Computed values

| formula | space group | theory | remark | ratio of bulk modulus to shear modulus | longitudinal wave velocity [km/s] | sound velocity v_T (shear mode) [km/s] | mean sound velocity v_m [km/s] | Debye temperature (Θ_D) [K] | minimum phonon thermal conductivity [W/mK] |
|---|---|---|---|---|---|---|---|---|---|
| Y2Cu2O2TeSe | P4mm | DFT (r2SCAN) | - | 2.43 | 4.55 | 2.35 | 2.63 | 302 | 0.76 |
| La2Zn4AlGe3 | P-4m2 | DFT (r2SCAN) | metallic, and in good metals electrons carry most of the heat | 1.99 | 4.47 | 2.45 | 2.73 | 301 | 0.72 |